Ti5Te4 in I4/m; vdW-DF; density of states within about 0.2 eV of the Fermi level: 0.795 states/eV per atom
YHg2Al2 in I4/mmm, tetragonal, constrained to the YAu2Al2 lattice; hybrid DFT (HSE06); density of states within about 0.2 eV of the Fermi level: 0.205 states/eV per atom
VFePtPd in I-4m2; LDA (VWN) (remark: doubtful); density of states within about 0.2 eV of the Fermi level: 1.027 states/eV per atom; mean Fermi velocity: 2.491 10⁵ m/s; spin polarisation near the Fermi level: -63.07 %; largest spin moment on one atom: 2.495 μB
ScRhGe in P-62m, hexagonal; hybrid DFT (HSE06); density of states within about 0.2 eV of the Fermi level: 0.250 states/eV per atom